With DFT (LDA), we obtain for Ni3Si in Pm-3m a unit-cell volume (4 atoms) of 40.31 Å³.
Calculations on Al4P3Bi in R3m with optB88-vdW yield a volume of the conventional unit cell (hexagonal axes, 24 atoms) of 560.1 Å³.
Calculations on WCu5 in R-3c with DFT-PBE yield a unit cell volume (hexagonal axes, 36 atoms) of 456.9 Å³.
Calculations on MgCu2Sn in Fm-3m with DFT (r2SCAN) yield a unit-cell volume of 254.1 Å³ and a number of atoms in the cell of 16.
Calculations on CsKGeCl6 in F-43m with TM yield a unit cell volume (36 atoms) of 965.5 Å³.
With PET-OMAD-S (machine-learned potential), we obtain for La4NiO8 in Cmmm a unit-cell volume of 356.4 Å³, a number of formula units Z of 2 and a volume per atom of 13.71 Å³.
With DFT-PBE, we obtain for Sn5C3Ge2 in R3m a unit-cell volume (hexagonal axes, Z = 3) of 640.5 Å³.
Calculations on BaTl2O2 in R-3m with SevenNet-0+D3(BJ) (machine-learned potential) yield a unit cell volume (hexagonal axes) of 346.4 Å³ and a number of formula units Z of 3.
Calculations on Na2TaBiO6 in R3 with DFT (r2SCAN) yield a volume of the unit cell (hexagonal axes) of 372.5 Å³ and a number of atoms in the cell of 30.
Calculations on Ti5MoCo4 in P4/mmm with MACE-MPA-0 (machine-learned potential) yield a cell volume of 137.3 Å³ and a number of formula units Z of 1.
With BEEF-vdW, we obtain for NbPd6Ga in P4/mmm a unit cell volume (8 atoms) of 125.2 Å³.
Calculations on NiPd in R-3m with MEAM (force field) yield a volume of the unit cell (hexagonal axes) of 79.11 Å³ and a number of formula units Z of 3.
With hybrid DFT (HSE06), we obtain for SrV3NSe4 in Pmmn a unit-cell volume (18 atoms) of 364.7 Å³ and a volume per atom of 20.26 Å³.
With r²SCAN+U, we obtain for VO2 in C2/m a unit cell volume of 577.9 Å³ and a number of formula units Z of 16.
With MACE-MPA-0 (machine-learned potential), we obtain for Y2AsN in P4/mmm a unit-cell volume of 80.44 Å³ and a number of atoms in the cell of 4.
Calculations on Na2SrO2 in P-3m1 with BLYP yield a unit cell volume (Z = 1) of 80.70 Å³ and a volume per atom of 16.14 Å³.
With SevenNet-l3i5 (machine-learned potential), we obtain for Ag6AsPO8 in P23 a unit cell volume of 236.1 Å³ and a number of atoms in the cell of 16.
With DFT (LDA), we obtain for B2 CuPd in Pm-3m a unit-cell volume (Z = 1) of 25.27 Å³.
Calculations on MgZn4S3Se2 in R3m with DFT (r2SCAN) yield a volume of the unit cell (hexagonal axes) of 642.5 Å³, a number of formula units Z of 3 and a volume per atom of 21.42 Å³.
With DFT (LDA), we obtain for PbMgS2 in R3m a cell volume V (hexagonal axes, Z = 3) of 322.9 Å³ and a volume per atom of 26.91 Å³.
Calculations on face-centered cubic Pt with optB86b-vdW yield a volume of the unit cell (4 atoms) of 61.57 Å³ and a volume per atom of 15.39 Å³.
With DFT-PBEsol, we obtain for SnCdS2 in R-3m a unit cell volume (hexagonal axes) of 261.0 Å³, a number of formula units Z of 3 and a volume per atom of 21.75 Å³.
Calculations on Ba2MgIr2 in C2/m with r²SCAN+rVV10 yield a unit cell volume of 267.9 Å³ and a number of formula units Z of 2.
Calculations on VMoB2 in Pmc2_1 with SevenNet-0 (machine-learned potential) yield a volume of the conventional unit cell of 78.57 Å³ and a number of atoms in the cell of 8.
Calculations on Mg2RhB6 in Cmmm with DFT (r2SCAN) yield a unit cell volume of 337.0 Å³ and a number of atoms in the cell of 36.
With r²SCAN+rVV10, we obtain for CaGaSi in P-6m2 a cell volume (3 atoms) of 63.48 Å³ and a volume per atom of 21.16 Å³.
Calculations on Sc4ZrC4 in I4/m with SevenNet-0 (machine-learned potential) yield a unit cell volume (18 atoms) of 261.6 Å³.
Calculations on Nb2Mn3Pt in R-3m with DFT (r2SCAN) yield a volume of the conventional unit cell (hexagonal axes) of 275.6 Å³ and a number of atoms in the cell of 18.
Calculations on fluorite-type SrCl2 in Fm-3m with r²SCAN+D3 yield a unit cell volume (Z = 4) of 336.4 Å³ and a volume per atom of 28.03 Å³.
With EAM (force field), we obtain for Ag4Cu3 in I4mm (remark: doubtful: it relaxed to a cell whose proportions differ from the given one's by over 8%) a unit cell volume of 207.7 Å³ and a number of atoms in the cell of 14.
Calculations on MgTiCdGa in Pmmm with DFT (r2SCAN) yield a volume of the conventional unit cell (Z = 1) of 70.86 Å³.
With DFT-PBEsol, we obtain for Al4N3As in Cm a unit-cell volume (16 atoms) of 208.4 Å³.